hexagonal PbPt by DFT (r2SCAN) → ω_log (r2SCAN) 7.4 meV, λL (clean limit, r2SCAN) 38 nm, clean-limit coherence length (r2SCAN) 276 nm, superconducting gap variation over the Fermi surface (r2SCAN) 66 %, λ⟨ω²⟩ 57 meV²